DFT results

Within r2SCAN+rVV10, K4H2S (space group I4_1/amd) is found to have a magnitude of e²qQ/h at the H site of 0.0035 MHz, a frequency of the uppermost H NQR line of 0.0031 MHz, an electric field gradient Vzz at S of -0.21 ×10²¹ V/m², a (Vxx − Vyy)/Vzz at the S site of 0.00, a magnitude of e²qQ/h at the S site of 0.345 MHz and a frequency of the uppermost S NQR line of 0.172 MHz.

L12 FePd3 was studied in PET-OMat-S (machine-learned potential), where its average volume per atom equals 14.7 Å3/atom.

Sc4NiAu2Zn (space group R-3m) was studied in r2SCAN, where its magnitude of e²qQ/h at the Zn site equals 3.66 MHz and its frequency of the uppermost Zn NQR line equals 1.10 MHz.

As2SO2 (space group C2) (+1.5% biaxial strain in the (001) plane) was studied in PET-MAD-S 1.6+D3(BJ) (machine-learned potential), where its elastic strain energy equals 2.123 meV per atom and its average in-plane stress (σxx + σyy)/2 (tensile > 0) equals 1.131 GPa.

the AlGaN2(000-1)/NbSi2 interface was studied in r2SCAN with HSE06 band edges (remark: this method failed its lab check), where its n-type barrier height equals 0.99 eV and its p-type barrier height equals 3.20 eV.

Within r2SCAN, hexagonal Mn3Sn is found to have a ρλ along the worst axis of 27.2 ×10⁻¹⁶ Ω m².

A thin film exposing the (110) face of Ti2WRh (about 9 Å thick, with Zr for the outermost Ti) was studied in r2SCAN, where its average DOS within approximately ±0.2 eV of the Fermi level equals 0.984 states/eV per atom.

The Pd 3d core level of Pd3Zn2Al (space group P-3m1) (reference: palladium, in space group 225) was studied in r2SCAN, where its binding energy with respect to EF equals 336.60 eV, its core-level binding energy shift equals 1.52 eV, its initial-state contribution to the core-level shift equals 0.89 eV and its final-state screening contribution to the chemical shift equals 0.62 eV.

Cr2InC (space group P6_3/mmc) was studied in PET-OMat-S (machine-learned potential), where its elastic tensor component C44 equals 74.71 GPa, its νH equals 0.241, its longitudinal sound speed in the polycrystalline material equals 5.254 km s⁻¹, its polycrystalline transverse sound velocity equals 3.068 km s⁻¹ and its Debye temperature from elastic wave velocities equals 432.5 K.

Within r2SCAN, the (0 1 0) facet of monoclinic calcium ferrate(IV) (terminated by 2 O over Ca) is found to have a γ_surf of 0.99 J m-2.

CuCo2Se3 (space group P2/m) was studied in r2SCAN+rVV10, where its density ρ equals 7.24 g/cm³, its energy above the lowest-energy combination of other phases equals 81 meV per atom, its cohesive energy Ec equals 3.95 eV/atom and its density of states at the Fermi level equals 0.24 per eV per atom.

Sr2TeH2 (space group I4/mmm) was studied in PET-MAD-S 1.6+D3(BJ) (machine-learned potential), where its min. optical phonon freq. at Γ (imag. as negative) equals 94.48 cm-1.

Within HSE06, Ba5Nd8Mn4O21 (space group I4/m) (remark: 4f moments left out) is found to have a highest Mn on-site moment magnitude within atom-centered spheres of 4.00 μ_B.

The oxygen self-interstitial (O_i) in Ag2GaBO4 (space group I-4) was studied in r2SCAN with HSE06 band edges (remark: further charges may be stable), where its Franck–Condon shift for hole capture at charge -1 equals 0.41 eV.

Within r2SCAN+U and HSE06, FeZr3F15 (space group R-3c) is found to have a static dielectric constant κ of 11.0.

a film of Fddd TiGe2(010) on Fm-3m PbS(111) was studied in r2SCAN+rVV10, where its shortest distance across the interface equals 3.02 Å and its interface dipole equals 0.698 eV.

YAlSe3 (space group Cmc21) was studied in HSE06, where its calculated smallest direct gap equals 2.74 eV, its calculated E_gap with SO coupling equals 2.55 eV and its calculated minimum direct band gap with spin-orbit coupling equals 2.60 eV.

Zr8O3N2 (space group C2/m) was studied in r2SCAN, where its formation enthalpy equals -1.93 eV/atom.

Within HSE06, MnAu2Ga (space group Fm-3m) (-1.2% uniaxial strain along [110]) is found to have a min. optical phonon freq. at Γ (imag. as negative) of 66.67 cm-1.

Within r2SCAN, CaIn2SnO6 (space group R3) is found to have a distance to the convex hull of 35 meV per atom, a cohesive energy Ec of 4.86 eV/atom, a density ρ of 6.18 g/cm³ and an E_form (SOC) of -2.136 eV/atom.

Electron carriers in Sr2TiSnO6 (space group C2/m) was studied in r2SCAN+SOC, where its highest power factor normalised by the relaxation time at 300 K equals 22 ×10¹⁰ W/(m K² s), its highest power factor normalised by the relaxation time at 600 K equals 29 ×10¹⁰ W/(m K² s) and its highest power factor normalised by the relaxation time at 900 K equals 28 ×10¹⁰ W/(m K² s).

P63mc ZnO(11-20) on Fm-3m LiBr(100) was studied in r2SCAN+rVV10 with HSE06 band edges, where its barrier height for holes going from ZnO to LiBr equals 0.06 eV and its barrier height for electrons going from LiBr to ZnO equals -3.56 eV.

Within r2SCAN, Mg3Ir4Ge4 (space group Immm) is found to have an Ir 5d partial density of states at the Fermi level per eV per Ir atom of 0.26, a Ge 4s partial density of states at the Fermi level per eV per Ge atom of 0.035 and a Ge 4p partial density of states at the Fermi level per eV per Ge atom of 0.23.

C8H14O4 (space group P2_1/c) was studied in r2SCAN+rVV10 shifted to the HSE06 gap, where its refractive index at 589 nm in a direction 37° from the a axis equals 1.56, its n(589 nm) at 40° from c equals 1.60 and its refractive index nb at 589 nm equals 1.62.